Computed values

We ran DFT (r2SCAN) on triclinic ScZr₃Nb (P1̄) and found that its interband ε2 (3 eV) is 16 and its interband ε2 (5 eV) is 7.8.

When n-type carriers in monoclinic Sr₂CaSnSe₄ (P2/m) is calculated with HSE06 + SOC, the Seebeck coefficient at 300 K (doping 1e+18 per cm³) is -406 μV/K, the Seebeck coefficient at 300 K (doping 1e+19 per cm³) is -229 μV/K, the Seebeck coefficient at 300 K (doping 1e+20 per cm³) is -128 μV/K and the Seebeck coefficient at 300 K (doping 1e+21 per cm³) is -38 μV/K.

When triclinic V₃Se₄ (P1̄) (uniaxial [001] strain of +1.5%) is calculated with DFT (LDA), the density of states within about 0.4 eV of the Fermi level is 0.684 states/eV per atom and the largest spin moment on one atom is 1.905 μB.

When CsAuCl2 (R-3m) is calculated with r²SCAN + SOC, the valence spin splitting is 0.00 meV, the valence spin splitting coefficient α is 0.00 eV Å, the conduction spin splitting is 0.00 meV and the conduction spin splitting coefficient α is 0.00 eV Å.

We ran DFT (r2SCAN) on tetragonal VMn₄Al₃ (P4/mmm) and found that its elastic constant (C11) is 126 GPa, its elastic constant (C12) is 76.0 GPa, its elastic constant (C13) is 73.1 GPa, its elastic constant (C33) is 142 GPa, its elastic constant (C44) is 114 GPa and its elastic constant (C66) is 112 GPa.

We ran r²SCAN+rVV10 on tetragonal MgGaAlTe₄ (I4̄) and found that its volume is 32 Å³ per atom.

When hole carriers in tetragonal ordered PtCd₀.₅Zn₀.₅ (P4/mmm) is calculated with r²SCAN + SOC (remark: The undoped crystal's own electrons and holes change the coefficient by 10 μV/K or more up to 10²¹ per cm³ at 300 K, up to 10²¹ at 600 K and up to 10²¹ at 900 K, and the second set's often at heavier doping and lower temperature too. Those values hang on the overlap, and on giving electrons and holes the same relaxation time), the Seebeck coefficient at 900 K (doping 1e+18 per cm³) is 0 μV/K, the Seebeck coefficient at 900 K (doping 1e+19 per cm³) is 0 μV/K, the Seebeck coefficient at 900 K (doping 1e+20 per cm³) is 0 μV/K and the Seebeck coefficient at 900 K (doping 1e+21 per cm³) is 0 μV/K.

We ran HSE06+D3 on tetragonal SrSiAs₂ (I4̄2d) and found that its calculated band gap is 1.3 eV.

Measurements on WO3 (P21/c) find a surface electron affinity of 6.4 eV. When the (001) surface of tetragonal WO3 (P4/ncc) (ending in half a plane of O over W, 4 O, W and 2 O, from the bulk band edges) is calculated with DFT (r2SCAN), the surface electron affinity is 6.8 eV.

We ran r²SCAN shifted to the HSE06 gap + SOC on CdI2-type magnesium iodide and found that its onset of direct absorption at 1 per μm is 4.48 eV, its calculated onset above band gap is 0.35 eV, its onset of direct absorption at 10 per μm is 5.09 eV, its direct absorption at 589 nm is 0.00 per μm and its efficiency of an ideal solar cell 0.5 μm thick by direct absorption is 0.0 %.

We ran r²SCAN+U on triclinic NiCr₃P₆Te₂O₂₄ (P1) and found that its calculated band gap is 1.4 eV.

We ran DFT (r2SCAN) on orthorhombic Fe₄IrAl₅ (Pmmm) and found that its calculated band gap with spin-orbit coupling is 0.00 eV.